Crystal; Symmetry; System; Functional; Result
ZnIn2Bi; R3m, No. 160; -; r2SCAN+rVV10; "band centre from the Fermi level (filled shells, Bi 6s) -10.79 eV; electrons per atom (filled shells, Bi 6p) 3.2; band centre from the Fermi level (filled shells, Bi 6p) -2.75 eV"
SrAg3Au; Cmcm, No. 63; -; r2SCAN; "states at the Fermi level per eV per atom of its element (Sr 4d) 0.58; states at the Fermi level per eV per atom of its element (Ag 4d) 0.051; states at the Fermi level per eV per atom of its element (Au 5d) 0.059"
MgCu4Zn2; I4/mmm, No. 139; -; r2SCAN; "absorption of a small sphere in water (400 to 700 nm) 16 μm²/μm³; absorption of a small sphere in water (700 to 1350 nm) 2.4 μm²/μm³"
ordered Si0.5Ge0.5; R3, No. 146; -; SCAN; density of states within about 0.2 eV of the Fermi level 0.074 states/eV per atom
Ag4SnSb; C2/m, No. 12; -; PBEsol; bulk modulus 85 GPa
CaBiBS4; C2/m, No. 12; -; r2SCAN; electron effective mass 0.46 m_e
ZrVSb(100) slab; I4/mmm, No. 139; thickness t = 8.0 Å; PET-OMAD-S (machine-learned potential); surface energy 1.6 J/m2
Ti2GeSi3; C2; (13-1) surface; r2SCAN; surface energy 1.7 J/m2